[r2SCAN+rVV10] ruthenium dioxide (110)–monolayer WSSe (S side down) interface: ideal work of separation (unrelaxed) = 0.401 J m-2, interfacial spacing = 2.372 angstrom, contact work function = 5.458 eV, change in vacuum level upon adsorption of the 2D material = -0.750 eV
[r2SCAN+rVV10] yttrium(0001)–monolayer MoSi2N4 interface: ideal work of separation (unrelaxed) = 0.773 J m-2, interfacial spacing = 2.509 angstrom, contact work function = 3.168 eV, change in vacuum level upon adsorption of the 2D material = 0.132 eV
[r2SCAN+rVV10] 1T-TaSe2–monolayer molybdenum ditelluride interface: ideal work of separation (unrelaxed) = 0.352 J m-2, interfacial spacing = 3.38 angstrom, contact work function = 4.84 eV
[r2SCAN+rVV10] silver(110)–monolayer molybdenum ditelluride interface: ideal work of separation (unrelaxed) = 0.788 J m-2, interfacial spacing = 2.654 angstrom, contact work function = 4.127 eV
[r2SCAN+rVV10] monolayer SnSe2 on Co(10-10) (remark: the sheet didn't stay whole): ideal work of separation (unrelaxed) = 4.419 J m-2, interfacial spacing = 1.516 angstrom, contact work function = 4.783 eV, change in vacuum level upon adsorption of the 2D material = 0.701 eV